First-principles data

1. MgV8O20 [Pm]: r²SCAN+U+rVV10 calculated E_g (insulating spin channel) 2.39 eV
2. NiBi3 [#204]: r²SCAN+rVV10 bare plasma frequency ω_pl 3.80 eV, root mean square (RMS) electron velocity on the Fermi surface 5.21 ×10⁵ m/s, ρλ 19.3 ×10⁻¹⁶ Ω m²
3. Zn7S3Se4 [#44], -0.5% biaxial strain in the (001) plane: Stillinger-Weber (force field) energy relative to the unstrained structure 0.396 meV atom⁻¹, avg. in-plane stress (+ = tension) -0.584 GPa
4. wurtz-stannite Cu2MgSiS4, Co-for-Mg substitution (Co_Mg): HSE06 (0/1-) defect level above the top of the valence band 2.01 eV, (0/1-) defect level below the bottom of the conduction band 1.05 eV
5. Sc6In2O [#225]: r2SCAN number of interstitial electrons per formula unit 0.44
6. Yb6Cu16Al7 [#225]: r2SCAN occupation n_3p per Al atom 2.6, Al 3p-band center vs. E_F (occupied states) -2.97 eV
7. ordered Sc0.5Al0.25Ga0.25N [#160]: vdW-DF3-opt1 volume 10.1 Å³ per atom
8. iron platinum [#8]: r2SCAN volume magnetization μ_0M 1.46 T, spin polarization P at the Fermi energy -55 %; vs observed: FePt (L1_0, P4/mmm): saturation magnetisation 1.433 T (298 K)